Calculated properties

[r2SCAN] PbSnPd₄YMg (C2/m): mean distance from Sn to its 14 nearest neighbours = 3.054 Å, mean distance from Pb to its 14 nearest neighbours = 3.112 Å